r²SCAN+U gives Co16GeO48C15 in R32 a magnetic moment per formula unit of 0.00 μB.
r2SCAN gives Rh2FeSr2 in C2/c a total magnetic moment of 0.00 μB/formula unit.
r²SCAN+U gives ScCoF6 in P-1 a magnetic moment of 0.00 μB/formula unit.
r²SCAN+U gives V2Cs6Cl5F7 in P4/mmm (remark: the magnetic order is undecided) a net moment of 4.0 μB per formula unit.
PBE gives PdCo in Pm-3m (remark: other calculations of this phase find no net moment) a total spin moment of 2.27 μB per formula unit.
r2SCAN gives Ga3ScO6 in P-1 a net moment per formula unit of 0.00 μB.
PBE0 predicts that TiCsSe2 in C2/c (remark: other calculations of this phase find no net moment) has a total spin moment of 1.0 μB/formula unit.
r²SCAN+U gives Ni3LiO4 in I4132 (remark: the magnetic order is undecided) a magnetic moment of 1.00 μB/formula unit.
r2SCAN predicts that Ni2FeHf3 in Cmmm has a magnetic moment of 1.41 μB/formula unit.
r²SCAN+U predicts that FeFrF3 in C2/m has a total spin moment per formula unit of 0.00 μB.
r2SCAN predicts that MoTa2C2 in Immm has a total spin moment per formula unit of 0.00 μB.
PBE+U predicts that SnPdEu4 in F-43m (remark: another spin order may be lower) has a magnetic moment per formula unit of 29.50 μB.
r2SCAN predicts that Eu2PBr in R-3m has a total spin moment of 13.97 μB per formula unit.
r2SCAN gives Mn4Co4BP3 in Pm a magnetic moment per formula unit of 14.06 μB.
r²SCAN+rVV10 gives AsSe in C2/m a total spin moment of 0.00 μB/formula unit.
r2SCAN predicts that IrNi5Co in Cm has a magnetic moment per formula unit of 6.51 μB.
r2SCAN predicts that Nb3Si2 in P4/mbm has a total spin moment of 0.00 μB/formula unit.
r2SCAN gives NiYSi3 in Cmmm a total spin moment of 0.00 μB per formula unit.
r2SCAN gives CdRbAs in P63/mmc a magnetic moment of 0.00 μB/formula unit.
rev-vdW-DF2 predicts that VFeN2Cl2 in P-6m2 (remark: another spin order may be lower) has a total spin moment of 4.48 μB per formula unit.
r²SCAN+SOC predicts that Mn2S3 in R-3c has a magnetic moment of 0.00 μB per formula unit.
PBEsol gives VHfSe4 in Cmmm (remark: another spin order may be lower) a total spin moment of 1.06 μB/formula unit.
r2SCAN gives Ca3SiSe5 in P21/m a total spin moment of 0.00 μB/formula unit.
r2SCAN gives Ti4AsSe5 in C2/m a total magnetic moment of 0.00 μB per formula unit.